Formula  Space group  Theory  Result
BaAcAg4 intermetallic  P6/mmm, #191  r2SCAN meta-GGA  field gradient Vzz (Ba) -1.98 ×10²¹ V/m²; field gradient's asymmetry (Ba) 0.00; quadrupole coupling size (Ba) 11.3 MHz; highest NQR line (Ba) 5.65 MHz; field gradient Vzz (Ac) 12.5 ×10²¹ V/m²; field gradient's asymmetry (Ac) 0.00
C7H17NO2Si  P2_1, #4  r2SCAN+rVV10  field gradient Vzz (N) 2.32 ×10²¹ V/m²; field gradient's asymmetry (N) 0.47; quadrupole coupling size (N) 1.15 MHz; highest NQR line (N) 0.992 MHz; field gradient Vzz (Si) 1.04 ×10²¹ V/m²; field gradient's asymmetry (Si) 0.28
HfCuAu4 intermetallic  C2/m, #12  r2SCAN meta-GGA  field gradient Vzz (Hf) 7.06 ×10²¹ V/m²; field gradient's asymmetry (Hf) 0.64; quadrupole coupling size (Hf) 576 MHz; highest NQR line (Hf) 118 MHz; field gradient Vzz (Cu) -0.93 ×10²¹ V/m²; field gradient's asymmetry (Cu) 0.17
Rh2Ga intermetallic  Pnma, #62  r2SCAN meta-GGA  field gradient Vzz (Ga) 4.03 ×10²¹ V/m²; field gradient's asymmetry (Ga) 0.24; quadrupole coupling size (Ga) 16.7 MHz; highest NQR line (Ga) 8.42 MHz
MgIr2Zn  C2/m  r2SCAN meta-GGA  field gradient Vzz (Mg) -2.54 ×10²¹ V/m²; field gradient's asymmetry (Mg) 0.09; quadrupole coupling size (Mg) 12.2 MHz; highest NQR line (Mg) 3.66 MHz; field gradient Vzz (Zn) -7.71 ×10²¹ V/m²; field gradient's asymmetry (Zn) 0.05
FePt3Cu intermetallic  C2/c, #15  r2SCAN meta-GGA  field gradient Vzz (Fe) -2.44 ×10²¹ V/m²; field gradient Vzz (Cu) -2.02 ×10²¹ V/m²; field gradient's asymmetry (Cu) 0.17; quadrupole coupling size (Cu) 10.8 MHz; highest NQR line (Cu) 5.40 MHz
VMoNiIr intermetallic  Pmmm, #47  r2SCAN meta-GGA  field gradient Vzz (Ni) -1.89 ×10²¹ V/m²; field gradient's asymmetry (Ni) 0.01; quadrupole coupling size (Ni) 7.39 MHz; highest NQR line (Ni) 3.69 MHz
Tutton salt Rb2Mn(SeO4)2·6H2O  -  r2SCAN+U  field gradient Vzz (Rb) 1.82 ×10²¹ V/m²; field gradient's asymmetry (Rb) 0.65; quadrupole coupling size (Rb) 5.88 MHz; highest NQR line (Rb) 3.14 MHz; field gradient Vzz (Mn) -2.88 ×10²¹ V/m²; field gradient's asymmetry (Mn) 0.39
Sr2GaSnN (strontium gallium tin nitride)  P2_1/m, #11  r2SCAN+rVV10  field gradient Vzz (N) -2.08 ×10²¹ V/m²; field gradient's asymmetry (N) 0.66; quadrupole coupling size (N) 1.03 MHz; highest NQR line (N) 0.939 MHz
Zn2Ga4Al5 intermetallic  P-1, #2  r2SCAN meta-GGA  field gradient Vzz (Zn) -2.37 ×10²¹ V/m²; field gradient's asymmetry (Zn) 0.54; quadrupole coupling size (Zn) 7.00 MHz; highest NQR line (Zn) 2.00 MHz
La5Y3P8 (lanthanum yttrium phosphide)  R-3m, #166  r2SCAN+rVV10  field gradient Vzz (Y) 0.30 ×10²¹ V/m²; field gradient's asymmetry (Y) 0.08
La3Sb2O  Pnma, #62  r2SCAN+rVV10  field gradient Vzz (O) 0.62 ×10²¹ V/m²; field gradient's asymmetry (O) 0.60; quadrupole coupling size (O) 0.387 MHz; highest NQR line (O) 0.109 MHz
SrAu5Zn2  Immm  r2SCAN meta-GGA  field gradient Vzz (Sr) -3.59 ×10²¹ V/m²; field gradient's asymmetry (Sr) 0.94; quadrupole coupling size (Sr) 26.5 MHz; highest NQR line (Sr) 4.08 MHz; field gradient Vzz (Zn) 5.27 ×10²¹ V/m²; field gradient's asymmetry (Zn) 0.32
KVHBP2O9  P-1, #2  r2SCAN+U  field gradient Vzz (K) 1.65 ×10²¹ V/m²; field gradient's asymmetry (K) 0.44; quadrupole coupling size (K) 2.41 MHz; highest NQR line (K) 1.24 MHz; field gradient Vzz (V) 7.51 ×10²¹ V/m²; field gradient's asymmetry (V) 0.61
Li2CaNpCl8  P-1  r2SCAN+U  field gradient Vzz (Li) 0.076 ×10²¹ V/m²; field gradient's asymmetry (Li) 0.24; quadrupole coupling size (Li) 0.073 MHz; highest NQR line (Li) 0.037 MHz; field gradient Vzz (Ca) -2.75 ×10²¹ V/m²; field gradient's asymmetry (Ca) 0.79
Mg30CoAlO32 (magnesium cobalt aluminum oxide)  P4/mmm, #123  r2SCAN+U  field gradient Vzz (Co) 5.63 ×10²¹ V/m²; field gradient's asymmetry (Co) 0.00; quadrupole coupling size (Co) 57.2 MHz; highest NQR line (Co) 12.3 MHz; field gradient Vzz (Al) -2.37 ×10²¹ V/m²; field gradient's asymmetry (Al) 0.00
Y3Ni7Al2 intermetallic  R-3m, #166  r2SCAN meta-GGA  field gradient Vzz (Al) -2.28 ×10²¹ V/m²; field gradient's asymmetry (Al) 0.00; quadrupole coupling size (Al) 8.09 MHz; highest NQR line (Al) 2.43 MHz
Sc4Zn3Ga intermetallic  R-3m, #166  r2SCAN meta-GGA  field gradient Vzz (Ga) -0.18 ×10²¹ V/m²; field gradient's asymmetry (Ga) 0.00; quadrupole coupling size (Ga) 0.735 MHz; highest NQR line (Ga) 0.367 MHz
Na2AgAsO4  Pmn21  r2SCAN meta-GGA  field gradient Vzz (As) -1.09 ×10²¹ V/m²; field gradient's asymmetry (As) 0.70; quadrupole coupling size (As) 8.21 MHz; highest NQR line (As) 4.43 MHz
Mn4FeZnN2 (manganese iron zinc nitride)  P-6m2, #187  r2SCAN meta-GGA  field gradient Vzz (Fe) -7.02 ×10²¹ V/m²; field gradient's asymmetry (Fe) 0.56; field gradient Vzz (Zn) -5.51 ×10²¹ V/m²; field gradient's asymmetry (Zn) 0.12; quadrupole coupling size (Zn) 16.3 MHz; highest NQR line (Zn) 4.86 MHz
KAg2GeF8  P-1, #2  r2SCAN meta-GGA  field gradient Vzz (Ge) 3.74 ×10²¹ V/m²; field gradient's asymmetry (Ge) 0.39; quadrupole coupling size (Ge) 17.7 MHz; highest NQR line (Ge) 2.92 MHz
RbAgO (rubidium silver oxide)  I4/mmm, #139  r2SCAN meta-GGA  field gradient Vzz (Rb) -5.91 ×10²¹ V/m²; field gradient's asymmetry (Rb) 1; quadrupole coupling size (Rb) 19.1 MHz; highest NQR line (Rb) 11.0 MHz; field gradient Vzz (Ag) -22.6 ×10²¹ V/m²; field gradient's asymmetry (Ag) 0.14
Sr2Te3O8  C2/c  r2SCAN meta-GGA  field gradient Vzz (Sr) 3.69 ×10²¹ V/m²; field gradient's asymmetry (Sr) 0.71; quadrupole coupling size (Sr) 27.2 MHz; highest NQR line (Sr) 4.35 MHz
Ca2Ga2SiO6(OH)2  I-42m, #121  r2SCAN meta-GGA  field gradient Vzz (Si) -0.22 ×10²¹ V/m²; field gradient's asymmetry (Si) 0.00
Sc4GeAs3  Pm-3m, #221  r2SCAN meta-GGA  field gradient Vzz (Ge) 0.00 ×10²¹ V/m²; field gradient Vzz (As) -1.24 ×10²¹ V/m²; field gradient's asymmetry (As) 0.00; quadrupole coupling size (As) 9.36 MHz; highest NQR line (As) 4.68 MHz
Co2SiO4  Fd-3m  r2SCAN+U  field gradient Vzz (Co) 11.4 ×10²¹ V/m²; field gradient's asymmetry (Co) 0.09; quadrupole coupling size (Co) 116 MHz; highest NQR line (Co) 24.8 MHz; field gradient Vzz (Si) -0.052 ×10²¹ V/m²; field gradient's asymmetry (Si) 0.24
Li2PtAl2 intermetallic  R-3m, #166  r2SCAN meta-GGA  field gradient Vzz (Li) -0.10 ×10²¹ V/m²; field gradient's asymmetry (Li) 0.00; quadrupole coupling size (Li) 0.092 MHz; highest NQR line (Li) 0.046 MHz; field gradient Vzz (Al) 2.37 ×10²¹ V/m²; field gradient's asymmetry (Al) 0.00
MnAsS  Pmn2_1, #31  r2SCAN meta-GGA  field gradient Vzz (As) 28.9 ×10²¹ V/m²; field gradient's asymmetry (As) 0.04; quadrupole coupling size (As) 217 MHz; highest NQR line (As) 109 MHz; field gradient Vzz (S) 11.9 ×10²¹ V/m²; field gradient's asymmetry (S) 0.22
Cu2ZnMnS4 (copper zinc manganese sulfide)  I-42m, #121  r2SCAN meta-GGA  field gradient Vzz (S) -0.59 ×10²¹ V/m²; field gradient's asymmetry (S) 0.70; quadrupole coupling size (S) 0.995 MHz; highest NQR line (S) 0.537 MHz
Ca2AlRuO6 (calcium aluminum ruthenium oxide)  P4/mmm, #123  r2SCAN meta-GGA  field gradient Vzz (Ca) -1.46 ×10²¹ V/m²; field gradient's asymmetry (Ca) 0.92; quadrupole coupling size (Ca) 1.44 MHz; highest NQR line (Ca) 0.280 MHz; field gradient Vzz (Al) -1.23 ×10²¹ V/m²; field gradient's asymmetry (Al) 0.00
LaGaAl intermetallic  P-6m2, #187  r2SCAN meta-GGA  field gradient Vzz (La) 3.11 ×10²¹ V/m²; field gradient's asymmetry (La) 0.00; quadrupole coupling size (La) 15.5 MHz; highest NQR line (La) 3.32 MHz; field gradient Vzz (Ga) 1.52 ×10²¹ V/m²; field gradient's asymmetry (Ga) 0.00
Ba3Zr2S7  I4/mmm  r2SCAN+rVV10  field gradient Vzz (Zr) -1.31 ×10²¹ V/m²; field gradient's asymmetry (Zr) 0.00; quadrupole coupling size (Zr) 5.57 MHz; highest NQR line (Zr) 1.67 MHz